Calculations on TaTiWMo5 (I4mm) with HSE06 yield a unit cell volume (Z = 2) of 251.1 Å³.
With PBEsol, we obtain for Ag2HgSe4 (I41/a) a unit cell volume (28 atoms) of 624.7 Å³.
Calculations on Ga4AsSb3 (R3m) with PBEsol yield a unit cell volume (hexagonal axes) of 1301 Å³ and a number of formula units Z of 6.
With LAK, we obtain for AuAg (R-3m) a unit cell volume (hexagonal axes) of 115.4 Å³ and a number of atoms in the cell of 6.
Calculations on Pb2HfSnO6 (P4mm) with MACE-MPA-0 (machine-learned potential) yield a unit cell volume (10 atoms) of 144.0 Å³.
With PET-OMat-S (machine-learned potential), we obtain for CaPtBi2 (P-6m2) a unit cell volume of 117.6 Å³ and a number of atoms in the cell of 4.
Calculations on rutile IrO2 with r²SCAN yield a unit cell volume (Z = 2) of 63.66 Å³ and a volume per atom of 10.61 Å³.
Calculations on DyNiZn (P-62m) with r²SCAN yield a unit cell volume (9 atoms) of 156.2 Å³.
Calculations on MoSi6PSe8S8 (P1) with r2SCAN+rVV10 yield a unit cell volume of 611.5 Å³, a number of atoms in the cell of 24 and a volume per atom of 25.48 Å³.
With HSE06, we obtain for Ga7P2Bi2Sb3 (R3m) a unit cell volume (hexagonal axes, 42 atoms) of 1143 Å³.
With SevenNet-0 (machine-learned potential), we obtain for MgHfPd2 (Fm-3m) a unit cell volume (Z = 4) of 277.8 Å³ and a volume per atom of 17.36 Å³.
With PBEsol, we obtain for simple cubic Bi a unit cell volume (1 atom) of 33.48 Å³ and a volume per atom of 33.48 Å³.